Calculated properties

crystal & symmetry & case & method & remark & result \\
\hline
rhombohedral Sr2CoReO6 & R-3 & - & r2SCAN+U & - & zz component of the O electric-field-gradient tensor in its principal axis system 3.75 ×10²¹ V/m²; (V$_{xx}$ − V$_{yy}$)/V$_{zz}$ at the O site 0.30; magnitude of C$_{Q}$(O) 2.32 MHz; highest NQR transition frequency for O 0.685 MHz \\
DyCoGa$_{5}$ & #123 & - & DFT-r2SCAN & - & volume-normalised absorption cross-section of a small spherical particle in water over 400–700 nm 9.3 μm²/μm³; volume-normalised absorption cross-section of a small spherical particle in water over 700–1350 nm 5.2 μm²/μm³ \\
Ga$_{3}$Al$_{2}$N$_{3}$P$_{2}$ & #160 & - & PET-OMat-S (machine-learned potential) & - & lowest Γ-point phonon frequency excluding acoustic modes (imaginary reported as negative) 66.89 1/cm \\
KAs4O6Cl & P6/mmm & - & r2SCAN+rVV10 & - & magnitude of C$_{Q}$(As) 192 MHz; highest NQR transition frequency for As 96.1 MHz; zz component of the O electric-field-gradient tensor in its principal axis system 9.83 ×10²¹ V/m²; (V$_{xx}$ − V$_{yy}$)/V$_{zz}$ at the O site 0.88; magnitude of C$_{Q}$(O) 6.09 MHz; highest NQR transition frequency for O 1.64 MHz \\
omeiite (OsAs$_{2}$) & #58 & - & DFT-r2SCAN & - & ε$_{∞}$ 17.9; ionic dielectric constant 11.8; refractive index n 4.23; Δn 0.683; normal-incidence reflectance below the band gap 0.381; electronic polarizability α$_{e}$ 10.4 Å³ per formula unit \\
Zr$_{3}$Au$_{2}$Al & #227 & - & DFT-r2SCAN & - & single-crystal elastic constant C11 175 GPa; single-crystal elastic constant C12 110 GPa; single-crystal elastic constant C44 57.1 GPa \\
Cs(110) on YPt$_{2}$(110) & - & - & r2SCAN+rVV10 & - & work of separation W$_{sep}$ 1.02 J/m²; shortest interfacial contact distance 3.48 angstrom; contact potential V$_{c}$ -2.34 eV \\
Ba2DySbO6 & Fm-3m & Sb vacancy & DD-RSH-CAM & 4f levels left out & transition level ε(2+/3+) measured from the VBM 2.38 eV; transition level ε(2+/3+) measured down from the CBM 4.69 eV; transition level ε(4-/1-) measured from the VBM 3.26 eV; transition level ε(4-/1-) measured down from the CBM 3.81 eV; transition level ε(5-/4-) measured from the VBM 3.32 eV; transition level ε(5-/4-) measured down from the CBM 3.75 eV \\